Hf4MnN2 (Cmcm) by r²SCAN → E<sub>form</sub> -1.14 eV atom⁻¹
rhombohedral ScYO<sub>3</sub> (#148), constrained to the ScInO<sub>3</sub> lattice by evGW0@PBEsol → theoretical E<sub>g</sub> 6.66 eV [experimental value: ScYO3 (phase not stated): band gap 5.8 eV (film, co-sputtered on Ge)]
trigonal PbInPuBr<sub>6</sub> (#163) by r2SCAN+rVV10 → m<sub>e</sub>* (DOS) 16 m₀, electron effective density of states (Nc) at room temperature 1.5e+21 cm⁻³, ΔE to next CB (same spin) 0.00 eV, absolute energy difference between the majority- and minority-spin conduction band edges 1.64 eV, effective hole mass for density of states calculations 20 m₀, 300 K effective density of valence-band states N<sub>V</sub> 2.2e+21 cm⁻³
SrCaZn2Ga2 (P-3m1) by r²SCAN → zz component of the Sr electric-field-gradient tensor in its principal axis system -2.09 ×10²¹ V/m², EFG asymmetry (Sr) 0.00, absolute value of the nuclear quadrupole coupling constant of strontium 15.4 MHz, highest Sr NQR frequency 2.57 MHz, zz component of the Ca electric-field-gradient tensor in its principal axis system 1.29 ×10²¹ V/m², EFG asymmetry (Ca) 0.00
tetragonal Pt<sub>6</sub>Cu<sub>2</sub>In (#136) by r²SCAN → ε<sub>2</sub>^inter(0.5 eV) 130, ε<sub>2</sub>^inter(0.75 eV) 104, ε<sub>2</sub>^inter(1 eV) 67, ε<sub>2</sub>^inter(1.25 eV) 48, ε<sub>2</sub>^inter(1.5 eV) 37, ε<sub>2</sub>^inter(2 eV) 23
ZnAlSbTe (R3m) by r2SCAN+rVV10 with independent particles and HSE06's gap, where absorption reaches 1 per μm (remark: 0.30 eV above the gap) → threshold energy hν for an absorption coefficient of 1 per micron 2.36 eV
CrB-type CaSi (#63) by r²SCAN → reflectance trough wavelength 410 nm, reflectivity at the dip 37 %
YTiTaO6 (P21/c) by r2SCAN shifted to the HSE06 gap → photon energy at which the direct absorption coefficient reaches 1 μm⁻¹ 5.41 eV, theoretical excess of the optical onset over the energy gap 0.22 eV, photon energy at which the direct absorption coefficient reaches 10 μm⁻¹ 5.55 eV, direct-transition absorption coefficient α(589 nm) 0.00 per μm, limiting efficiency of a 0.5-micrometre-thick solar cell based on the direct absorption spectrum 0.0 %
orthorhombic Y<sub>3</sub>Zn<sub>3</sub>Ga<sub>8</sub> (#71) by r²SCAN → ρλ along the worst axis 20.8 ×10⁻¹⁶ Ω m²
tetragonal LaRu<sub>2</sub>Al<sub>2</sub> (#139), constrained to the LaRu<sub>2</sub>Ga<sub>2</sub> lattice by PBEsol → theoretical E<sub>g</sub> 0.00 eV
MnAuO3 (P21/m), at 600 K by r2SCAN+U → Λ<sub>median</sub> of heat-carrying phonons 31 nm, median group velocity of heat-carrying phonons 2.8 km/s, median relaxation time τ of the heat carriers 11 ps
orthorhombic Co<sub>2</sub>Ni (#62) by r²SCAN (remark: metallic, and in good metals electrons carry most of the heat) → Pugh's ratio B/G 2.23, longitudinal acoustic velocity 6.17 km/s, v<sub>t</sub> 3.27 km/s, Debye sound velocity v<sub>D</sub> 3.65 km/s, T<sub>Debye</sub> 494 K, minimum lattice thermal conductivity 1.5 W/(m·K)
triclinic Rb<sub>4</sub>CuSi<sub>2</sub>O<sub>7</sub> (#2), 300 K by r²SCAN → median v<sub>g</sub> (heat carriers, lowest-κ direction) 1.3 km/s, median phonon lifetime (heat-carrying modes, minimum-κ direction) 4.7 ps
WC-type HfS (11-20), 8.4 Å thick film by LDA (remark: doubtful: it includes the strain energy of another functional's geometry) → surface energy per unit area 2.15 J m⁻²
monoclinic MnUF<sub>6</sub>·3H<sub>2</sub>O (#15) by r2SCAN+U → on-site magnetic moment m_Mn 4.23 μ_B, on-site magnetic moment m_U 1.71 μ_B
orthorhombic PS<sub>2</sub>F (#52) by r2SCAN+rVV10 shifted to the HSE06 gap → refractive index n<sub>a</sub> at 589 nm 2.56, refractive index n<sub>b</sub> at 589 nm 2.18, refractive index n<sub>c</sub> at 589 nm 1.80
tetragonal Mg<sub>2</sub>HgCdS<sub>4</sub> (#121) by r²SCAN → average on-site force constant of Mg 109 N/m, average on-site force constant of Hg 70 N/m, average on-site force constant of Cd 97 N/m, average on-site force constant of S 123 N/m
Al2Se3 (Cc), N on Se's site, site 4a at 0.36 0.41 0.12 by HSE06 (remark: further charges may be stable) → acceptor ionization energy (-1/0) 0.38 eV, (-1/0) charge transition level below the CBM 2.52 eV
trigonal TlMnFeCl<sub>6</sub> (#149) by r2SCAN+U+rVV10 → m<sub>e</sub>* 46.00 m₀
orthorhombic Ca<sub>2</sub>AuIn<sub>3</sub> (#25) by r²SCAN → modulus of rigidity (G) 31.2 GPa, tensile modulus 77.0 GPa, Poisson's ratio ν 0.24, density 6.74 g/cm3, inverse volume compressibility 44.0 GPa, universal elastic anisotropy index 0.59
La2Pa2O7 (Fd-3m) by r²SCAN → E above hull 0.0 meV per atom, E<sub>coh</sub> per atom 7.50 eV atom⁻¹, density 8.24 g/cm3, SOC-corrected formation energy -3.840 eV atom⁻¹
Sr8AuZn2 (P-1) by r²SCAN → density of states at the Fermi level with spin-orbit coupling 0.86 per eV per atom
rhombohedral Cs<sub>2</sub>TlIn<sub>3</sub>F<sub>12</sub> (#166) by r²SCAN → zz component of the Cs electric-field-gradient tensor in its principal axis system -3.05 ×10²¹ V/m², EFG asymmetry (Cs) 0.00, absolute value of the nuclear quadrupole coupling constant of cesium 0.253 MHz, highest Cs NQR frequency 0.054 MHz, zz component of the Tl electric-field-gradient tensor in its principal axis system 8.59 ×10²¹ V/m², EFG asymmetry (Tl) 0.00
tetragonal ordered Ta<sub>1.5</sub>Nb<sub>0.5</sub>W (#123) by PBEsol+DMFT → maximum long-time d-shell magnetic moment in the paramagnetic phase 0.144 μ_B, largest unscreened (instantaneous) d-shell local moment 1.739 μ_B, ratio of the quasiparticle effective mass to the band mass 1.027
trigonal Li<sub>2</sub>TiN<sub>2</sub> (#164), neutral vacancy on the N sublattice (V<sub>N</sub>), under nitrogen-rich conditions by r²SCAN → E<sub>f</sub> 3.12 eV
cubic V<sub>3</sub>PdN (#221) by PBEsol → density 7.708 g/cm3, mean NN distance 2.106 Å, lattice constant a 3.890 Å, average nearest-neighbor distance at the 12-coordinate Pd site 2.751 Å
Pd3PtAu12 (P4/mmm) by r²SCAN → L* value 78, CIELAB a* (+ red, − green) 7, CIE b* -1, C* (CIELAB color) 7
rhombohedral ZnCr(BO<sub>3</sub>)<sub>2</sub> (#148) by r2SCAN + SOC → magnetocrystalline anisotropy K -0.46 MJ/m³, magnetocrystalline energy -0.25 meV per magnetic atom, spin contribution to the magnetization 0.26 T
monoclinic LaMoBO<sub>6</sub> (#4) by r²SCAN → conduction-band effective mass along b 2.5 m₀, effective electron mass at 7° to the [101] direction 18 m₀
tetragonal NiTa<sub>7</sub> (#123) by PBEsol → cell volume per atom 16.7 Å^3/atom
CaNb2O6 (C2/m), -0.5% biaxial strain in the (001) plane by BEEF-vdW → strain energy per atom 0.535 meV per atom, mean in-plane stress σ<sub>∥</sub> (positive = tensile) -0.989 GPa
orthorhombic Ti<sub>3</sub>Ru (#71) by r²SCAN → plasma frequency 3.94 eV, root mean square (RMS) electron velocity on the Fermi surface 3.00 ×10⁵ m/s, ρλ 10.2 ×10⁻¹⁶ Ω m², min. plasma freq. 3.56 eV, largest intraband plasma frequency 4.48 eV, product of resistivity and electron mean free path along the most favourable axis 7.47 ×10⁻¹⁶ Ω m²